First-principles data

We ran r2SCAN on the chromium manganese boride CrMnB₂ [Amm2, no. 38] and found that its ρ is 6.37 g/cm3, its decomposition energy ΔEd (compound minus competing phases) is 11 meV per atom, its cohesive energy (E_coh) is 5.21 eV/atom and its density of states at the Fermi level is 0.30 per eV per atom.
We ran r2SCAN on Be₇C₂N₂ [R3m, no. 160] and found that its ρ is 2.55 g/cm3, its decomposition energy ΔEd (compound minus competing phases) is 79 meV per atom and its cohesive energy (E_coh) is 5.31 eV/atom.